Computed values

amorphous Ge36Sb16As8Te40
functional: r2SCAN+D3
remark: a learned potential made the glass
formation energy: 0.064 eV/atom

non-crystalline S68Sb17Ga15
functional: r2SCAN+D3
remark: a learned potential made the glass
formation energy: -0.311 eV/atom